DFT results

r²SCAN run on tetragonal Y5AgGa4 (space group P4/mmm) finished: σ_abs/V for a small spherical nanoparticle in water at λ = 400–700 nm = 14 μm²/μm³, σ_abs/V for a small spherical nanoparticle in water at λ = 700–1350 nm = 3.6 μm²/μm³
r²SCAN run on Ca3RhIn3Sn2 (space group P-62m) finished: plasma frequency ω_p = 3.65 eV, rms electron group velocity at E_F = 4.60 ×10⁵ m/s, interconnect figure of merit ρλ = 19.5 ×10⁻¹⁶ Ω m², minimum plasma energy ħω_p = 3.60 eV, highest plasma frequency ω_p in any direction = 3.67 eV, resistivity–mean free path product along the best axis = 17.8 ×10⁻¹⁶ Ω m²
r2SCAN with HSE06 band edges run on Ba4Sb6O19 (space group I23), Sb vacancy finished: ε(-/3-) − E_v = 1.68 eV, E_c − ε(-/3-) = 1.10 eV, ε(4-/5-) − E_v = 2.63 eV, E_c − ε(4-/5-) = 0.15 eV
HSE06 with spin–orbit coupling run on cubic CaB6 (space group Pm-3m), electron transport finished: Seebeck coefficient at 600 K and a carrier concentration of 1e+18 cm⁻³ = -149 uV/K, Seebeck coefficient at 600 K and a carrier concentration of 1e+19 cm⁻³ = -303 uV/K, Seebeck coefficient at 600 K and a carrier concentration of 1e+20 cm⁻³ = -139 uV/K
r²SCAN run on tetragonal Ta2WRh (space group P4/mmm) finished: V_zz at the Rh nucleus = 7.08 ×10²¹ V/m², Rh-site field-gradient asymmetry parameter = 0.00
LDA run on VTiPtSe6 (space group P3m1), on the lattice of VSnPtSe6 finished: DOS within ~0.2 eV of E_F = 0.503 states/eV per atom, DOS spin polarization near E_F = 52.26 %, largest single-site spin moment (m_max) = 1.293 Bohr magnetons
r²SCAN run on hexagonal Y2Ir7B3 (space group P6/mmm) finished: lightness (L*) = 78, colour parameter a* = 1, CIELAB b* = 0.00, CIE 1976 a,b chroma = 1
HSE06 with spin–orbit coupling run on orthorhombic Cs2Te2 (space group Pbam) finished: S_a (undoped, 900 K) = -436 uV/K, undoped b-axis Seebeck coefficient at 900 K = -797 uV/K, undoped c-axis Seebeck coefficient at 900 K = 636 uV/K
r²SCAN run on monoclinic Ti4Mo2Al3 (space group C2/m) finished: mean Bader charge on titanium atoms = 0.89 e, mean Bader charge on molybdenum atoms = -1.58 e, mean Bader charge on aluminum atoms = -0.13 e
r2SCAN+rVV10 run on orthorhombic BaCaMgBi2 (space group Cmc21) finished: m_e* = 0.30 m₀
r²SCAN run on orthorhombic Ca2Ni4Ge3 (space group Cmce) finished: Im ε_inter at ħω = 0.5 eV = 76, Im ε_inter at ħω = 0.75 eV = 56, Im ε_inter at ħω = 1 eV = 36, Im ε_inter at ħω = 1.25 eV = 24, Im ε_inter at ħω = 1.5 eV = 18, Im ε_inter at ħω = 2 eV = 14
r²SCAN run on trigonal CdSb2O6 (space group P-31m) finished: distance to the convex hull = 0.0 meV/atom, cohesive energy E_c = 4.12 eV per atom, ρ = 6.49 g cm⁻³, heat of formation with spin-orbit effects included = -1.533 eV per atom
r2SCAN+rVV10 run on PtAg2 (space group Immm) finished: shear modulus μ = 47 GPa, elastic modulus (E) = 128 GPa
r2SCAN+rVV10 run on triclinic TaS4At (space group P-1) finished: V_zz at the Ta nucleus = 10.0 ×10²¹ V/m², size of the Ta NMR quadrupolar coupling C_Q = 768 MHz, highest Ta NQR frequency = 164 MHz, V_zz at the At nucleus = 153 ×10²¹ V/m²
GGA-PBEsol run on trigonal Ca2ZnO3 (space group P-3m1) finished: elastic modulus C13 = 80.53 GPa, elastic modulus C33 = 228.5 GPa, elastic modulus C44 = 57.40 GPa, Hill-averaged Poisson ratio = 0.340, v_L (polycrystal) = 6.682 km/s, speed of sound (shear waves, polycrystal) = 3.292 km/s
r2SCAN+rVV10 with HSE06 band edges run on face-centered cubic Ag(100)/trirutile ZnSb2O6(100) interface (remark: this method failed a lab check: a barrier's change between two metals on one substrate) finished: Schottky barrier height for electrons = -0.116 eV, Schottky barrier height for holes = 2.93 eV